{"formula": "AlCuNiMo", "sg": "#47", "xc": "PET-OMat-S (machine-learned potential)", "cell volume V (4 atoms) [Å³]": 52.83}
{"formula": "N₃H₁₂Ga₂P₃O₁₂", "sg": "#15", "xc": "r2SCAN", "unit-cell volume (128 atoms) [Å³]": 1160, "volume per atom [Å³]": 9.060}
{"formula": "Zn₂P₂S₆ (zinc phosphorus trisulfide)", "sg": "#148", "xc": "optB86b-vdW", "volume of the unit cell (hexagonal axes, Z = 3) [Å³]": 591.6}
{"formula": "TcUC₂", "sg": "#62", "xc": "PBEsol", "unit-cell volume [Å³]": 189.1, "number of atoms in the cell": 16, "volume per atom [Å³]": 11.82}
{"formula": "NiCu2Al", "sg": "F-43m", "xc": "r2SCAN", "unit-cell volume [Å³]": 186.5, "number of formula units Z": 4}
{"formula": "ZnCuAgSiTe₄", "sg": "#82", "xc": "HSE06", "cell volume V (16 atoms) [Å³]": 455.5}
{"formula": "ZnCuMgO₃", "sg": "#156", "xc": "MACE-MPA-0 (machine-learned potential)", "volume of the unit cell [Å³]": 73.40, "number of formula units Z": 1, "volume per atom [Å³]": 12.23}
{"formula": "La₂O₂(SO₄) (lanthanum oxysulfate)", "sg": "#15", "xc": "PBE0", "unit-cell volume [Å³]": 495.0, "number of atoms in the cell": 36, "volume per atom [Å³]": 13.75}